First-principles data

compound & symmetry & case & theory & remark & result \\
\hline
HfTi2C3 & Immm & - & DFT (r2SCAN) & - & density 7.83 g/cm³; energy above competing phases 49 meV/atom; cohesive energy 7.40 eV/atom; states at Fermi level 0.13 per eV per atom \\
C23H12F3NO6Se4 & P-1 & on the lattice of C23H12F3NO6S4 & r²SCAN+D3(BJ) & doubtful & mean electron mass 5.89 electron masses \\
SnGa2GeP4 & Fmm2 & - & rMS-RPBEl & - & calculated band gap 0.00 eV \\
LaRhNiSnSb(100) surface & P4/nmm & 8.8 Å slab & HSE12s+SOC & doubtful: it includes the strain energy of another functional's geometry & surface energy 1.09 J/m² \\